Simulation summary

Q: What does DFT-PBEsol give for FeB-type PtY?
A: The temperature coefficient of the phonon-limited resistivity at 300 K is 0.35 % per K.